Simulation summary

r2SCAN+rVV10 run on C14H11N3S2 in P-1 finished: distance to the convex hull = 234 meV per atom, cohesive energy = 5.10 eV/atom, mass per unit volume = 1.58 g/cc
DFT (r2SCAN) run on Mg3(BO3)2 in R-3c finished: zz component of the Mg electric-field-gradient tensor in its principal axis system = 0.87 ×10²¹ V/m², η of the EFG at Mg = 0.34, modulus of the magnesium nuclear quadrupole coupling e²Qq/h = 4.21 MHz, max. NQR freq. (Mg) = 1.24 MHz, zz component of the B electric-field-gradient tensor in its principal axis system = 2.82 ×10²¹ V/m², η of the EFG at B = 0.00
DFT (r2SCAN) run on AgCuGeSe3 in Cc finished: distance to the convex hull = 20 meV per atom, cohesive energy = 3.30 eV/atom, mass per unit volume = 5.66 g/cc
hybrid DFT (HSE06) run on Hf3Zr3FeSe2 in P31m, superlattice, 2/2 stacking finished: E_form = -0.54 eV/atom
DFT (r2SCAN) run on YAgSe2 in P-421m, temp. 300 K finished: frequency at which the normalised accumulated lattice thermal conductivity for 100 nm crystallites reaches 50% = 44 cm^-1, frequency at which the normalised accumulated lattice thermal conductivity for 100 nm crystallites reaches 90% = 155 cm^-1
DFT (r2SCAN) run on PdGa2Al8 in C2/m finished: zz component of the Ga electric-field-gradient tensor in its principal axis system = -1.60 ×10²¹ V/m², η of the EFG at Ga = 0.44, modulus of the gallium nuclear quadrupole coupling e²Qq/h = 6.62 MHz, max. NQR freq. (Ga) = 3.41 MHz
DFT (r2SCAN) run on CaAg2AlF8 in P2/m finished: Pugh's ratio B/G = 2.48, longitudinal speed of sound = 3.45 km/s, shear sound velocity = 1.77 km/s, mean sound velocity v_m = 1.98 km/s, Debye temperature (Θ_D) = 244 K, minimum lattice thermal conductivity κ_min = 0.67 W m-1 K-1
r2SCAN+rVV10 shifted to the HSE06 gap run on Rb2AgBi in Cmcm finished: calculated energy difference ΔE (absorption onset minus band gap) = 0.48 eV, photon energy at which the direct absorption coefficient reaches 10 μm⁻¹ = 2.18 eV, α_dir(589 nm) = 5.7 per μm, ideal PCE at 0.5 μm absorber thickness (direct transitions only) = 18.6 %